Computed values

compound  space group  case  theory  remark  photon energy at which the absorption coefficient reaches 1 μm⁻¹ [eV]
GaAl3Te6  Pm  gap: HSE06, wavelength: 589, thickness: 500  r2SCAN with independent particles and HSE06's gap, where absorption reaches 1 per μm  by direct transitions alone, 0.32 eV above the indirect gap  1.64
RbTe2O6  R-3m, No. 166  gap: HSE06, wavelength: 589, thickness: 500  r2SCAN with independent particles and HSE06's gap, where absorption reaches 1 per μm  by direct transitions alone, 0.02 eV above the indirect gap  1.72